Within GFN1-xTB (tight binding), ordered Sn$_{0.5}$Si$_{2.5}$N$_{4}$ (#6) is found to have a polycrystalline longitudinal sound velocity of 8.023 km s⁻¹, a v$_{t}$ (polycrystal) of 4.393 km s⁻¹ and a Debye temperature Θ$_{D}$ from the average sound velocity of 644.9 K.
Within LDA, Al-site Hg (Hg$_{\mathrm{Al}}$) (site 2 of 6) in GaAl$_{6}$NP$_{6}$ (#8) (1 in 18) (remark: doubtful: it includes the strain energy of another functional's geometry) is found to have a substitution energy of 2.14 eV.
Within HSE06, the (100) surface of ZrSnO4 (I-4m2) (7.9 Å film) is found to have a calculated minimum direct band gap of 4.650 eV.
Within r²SCAN, the (10$\bar{1}$0) facet of MgS (magnesium monosulfide) (#186) (6.9 Å film) is found to have a surface electron affinity (EA) of 3.54 eV.
CdSiP2 (I-42d) was studied in AMSET without the carriers' screening of phonons (r2SCAN's bands fitted to HSE06's, with spin-orbit coupling), where its POP share of the total hole scattering rate at 600 K (pure crystal) equals 93 %, its thermoelectric power factor (PF) anisotropy ratio, best/worst axis, with hole doping optimized for the best axis (AMSET, T = 600 K) equals 1.2, its maximum p-type power factor along the best axis at 600 K from AMSET equals 36.2 μW/(cm K²), its AMSET electrical conductivity at 600 K for a hole concentration of 10¹⁹ cm⁻³ equals 49 S/cm and its AMSET carrier mobility at a p-type doping level of 10¹⁹ cm⁻³ and T = 600 K equals 31 cm²/Vs.
Cu-site vanadium in BaSrCu$_{2}$Se$_{2}$F$_{2}$ (#99) was studied in r2SCAN with HSE06 band edges, where its E(+/2+) - E$_{VBM}$ equals 0.63 eV, its E$_{CBM}$ - E(+/2+) equals 1.90 eV, its E(0/+) - E$_{VBM}$ equals 1.57 eV, its E$_{CBM}$ - E(0/+) equals 0.96 eV, its E(−/0) - E$_{VBM}$ equals 1.94 eV and its E$_{CBM}$ - E(−/0) equals 0.59 eV.
Y$_{3}$MnCo$_{3}$ (#12) was studied in r²SCAN, where its distance between nearest cobalt atoms equals 2.24 Å, its d$_{NN}$(Mn–Co) equals 2.48 Å and its d$_{NN}$(Y–Co) equals 2.88 Å.
SrLa$_{2}$Se$_{4}$ (#122) was studied in r²SCAN, where its n (E ⊥ c) equals 2.730 and its refractive index for light polarized along the c axis equals 2.717.
AlP(110) on UN$_{2}$(110) was studied in r2SCAN+rVV10, where its work of separation equals 2.24 J/m^2, its shortest nearest-neighbour distance across the interface equals 1.88 Å and its interface dipole barrier equals 2.22 eV.
Ga3AlN2P2 (Cmm2) was studied in r²SCAN, where its formation energy per atom equals -0.47 eV atom⁻¹.
Within r2SCAN + spin-orbit coupling, ordered Ge$_{0.3125}$Si$_{0.6875}$ (#1) (remark: The undoped crystal's own electrons and holes change the coefficient by 10 μV/K or more up to 10¹⁹ per cm³ at 900 K, and the second set's often at heavier doping and lower temperature too. Those values hang on the gap, and on giving electrons and holes the same relaxation time. r2SCAN usually makes a gap too narrow. HSE06 gives these bands a gap of 1.03 eV) is found to have a Seebeck coefficient along the most conductive principal axis at 600 K without doping of -63 μV/K, a Seebeck coefficient along the most conductive principal axis at 900 K without doping of -17 μV/K, a Seebeck coeff. (intrinsic, 2nd most conductive direction, 600 K) of -99 μV/K, a Seebeck coeff. (intrinsic, 2nd most conductive direction, 900 K) of -43 μV/K, an intrinsic Seebeck coefficient along the least conductive principal axis at 600 K of -35 μV/K and an intrinsic Seebeck coefficient along the least conductive principal axis at 900 K of 45 μV/K.
α-Co(dca)2 was studied in r²SCAN, where its net magnetization equals 0.27 Bohr magnetons per atom.
Within r²SCAN, La3Pt2B2N3 (I4/mmm) is found to have a plasma frequency of 3.67 eV, a square root of the mean-square Fermi velocity of 6.04 ×10⁵ m/s, a λ × ρ$_{0}$ of 22.5 ×10⁻¹⁶ Ω m², a smallest principal plasma frequency of 2.81 eV, a plasma frequency along the direction where it is highest of 4.03 eV and a ρλ product along the best axis of 18.1 ×10⁻¹⁶ Ω m².
C4H10Cl2N2NiO2 (P21/c) was studied in r2SCAN+rVV10, where its net magnetization equals 0.10 Bohr magnetons per atom.
Within MEAM (force field), CrFe$_{3}$ (#187) is found to have a lowest optical phonon frequency at Γ (imaginary shown as negative) of 83.85 cm^-1.
Within r²SCAN, Ni$_{2}$Rh (#63) is found to have a Rh local moment of 0.92 μ_B.
Within r2SCAN+rVV10, La$_{6}$P$_{5}$ (#12) is found to have a La 5d projected DOS at the Fermi level (states/eV per La atom) of 0.61, a La 4f projected DOS at the Fermi level (states/eV per La atom) of 0.049 and a P 3p projected DOS at the Fermi level (states/eV per P atom) of 0.054.
Within r²SCAN, Ac$_{2}$MnSnS$_{6}$ (#14) is found to have a Néel temperature of 88 K, a T$_{MF}$ of 130 K, a paramagnetic Curie temperature θ$_{p}$ of -226 K, a spin wave (SW) bandwidth W$_{SW}$ of 20 meV, a fastest spin-wave speed of 15 km s⁻¹ and a minimum spin-wave velocity of 5.6 km s⁻¹.
Within r2SCAN+rVV10 with HSE06 band edges, antisite P on the Se sublattice (P$_{\mathrm{Se}}$) in CdIn$_{4}$P$_{4}$Se (#160) (in the growth that favours it most) is found to have a defect formation energy E^f for a mid-gap Fermi level of 0.45 eV.
Within r2SCAN+U, Li$_{7}$Mn$_{5}$O$_{12}$ (#2) is found to have a net magnetization of 0.00 Bohr magnetons per atom.
Within r2SCAN+U, Ba$_{2}$HfVO$_{6}$ (#139) is found to have a mean Bader atomic volume of barium of 20.9 Å3, a mean Bader atomic volume of hafnium of 9.8 Å3, a mean Bader atomic volume of vanadium of 7.0 Å3 and a mean Bader atomic volume of oxygen of 12.6 Å3.
Within r²SCAN, AgPd$_{2}$(PO$_{4}$)$_{2}$ (#70) (at 600 K) is found to have a cubic anharmonicity of the forces at classical thermal amplitudes as a percentage of the harmonic term of 20, a percent of heat-carrying phonon scattering due to four-phonon processes of 22 and a percentage of κ$_{lat}$ carried by phonon coherences of 21.
Within r2SCAN+U, scaled to measurement, double perovskite Sr$_{2}$MgTeO$_{6}$ (#87) (ion: Mn2+) is found to have a photoluminescence (PL) emission energy of divalent manganese from r2SCAN with a Hubbard U correction of 1.99 eV.
Within HSE12s, Ag$_{2}$CdSnSTe$_{3}$ (#8) is found to have a volume of 31.5 A^3/atom.